{"formula": "Bi2SnAu2", "sg": "P2_1/m", "xc": "HISS", "cell volume V [Å³]": 267.8, "number of formula units Z": 2}
{"formula": "Zn2Cd3MgTe6", "sg": "P3m1", "xc": "PET-OMat-S (machine-learned potential)", "cell volume V (Z = 1) [Å³]": 405.3, "volume per atom [Å³]": 33.78}
{"formula": "rutile zinc fluoride", "xc": "PBE+U", "cell volume V (Z = 2) [Å³]": 71.22}
{"formula": "Mo6Ti12CsN21", "sg": "P-31m", "xc": "DFT-r2SCAN", "cell volume V [Å³]": 454.0, "number of atoms in the cell": 40, "volume per atom [Å³]": 11.35}
{"formula": "beta-cristobalite silica", "sg": "I-42d", "xc": "WC", "cell volume V [Å³]": 183.6, "number of formula units Z": 4}
{"formula": "Mo5ZrN6", "sg": "C2/m", "xc": "DFT-PBEsol", "cell volume V [Å³]": 243.5, "number of atoms in the cell": 24, "volume per atom [Å³]": 10.14}
{"formula": "NiB4O7", "sg": "Ama2", "xc": "r2SCAN+U", "cell volume V (48 atoms) [Å³]": 365.3}
{"formula": "AlAgMgTe3", "sg": "Cm", "xc": "PET-OMat-S (machine-learned potential)", "cell volume V [Å³]": 390.7, "number of formula units Z": 2}